Formula & Space group & System & Functional & Remark & Result \\
\hline
Bi₂In₈Zn & Immm, #71 & - & DFT-r2SCAN & - & bulk modulus 39 GPa \\
ZnSnO2 & C2/m & - & DFT-r2SCAN & - & net magnetic moment 0.00 μB per atom \\
Lu₂Mo₃O₁₂ & C2/c, #15 & - & DFT-r2SCAN & - & static dielectric constant 12.4 \\
S₂Sb₂Se & Pnma, #62 & mobile electrons & HSE06 + SOC & - & Seebeck coefficient at 900 K (doping 1e+18 per cm³) -325 μV/K; Seebeck coefficient at 900 K (doping 1e+19 per cm³) -480 μV/K; Seebeck coefficient at 900 K (doping 1e+20 per cm³) -294 μV/K; Seebeck coefficient at 900 K (doping 1e+21 per cm³) -100 μV/K \\
GeS₂Se₂Sr₂ & Ama2, #40 & - & r2SCAN+rVV10 & - & mean Bader basin volume (Sr) 19.6 Å³; mean Bader basin volume (Ge) 13.8 Å³; mean Bader basin volume (Se) 36.4 Å³; mean Bader basin volume (S) 30.5 Å³ \\
cubic KO₃Ta & - & Pm-3m starting model & DFT (LDA) & doubtful & lowest optical phonon at the zone centre (negative if imaginary) 114.2 cm⁻¹ \\
F₁₂PuRb₂Zn₃ & C2/m, #12 & - & r2SCAN+U & - & energy above hull 61 meV/atom; density 5.21 g/cm³ \\
Ga₃Sc₂Zn₂ & Cmcm, #63 & - & DFT-r2SCAN & - & interband ε2 (3 eV) 17; interband ε2 (5 eV) 10 \\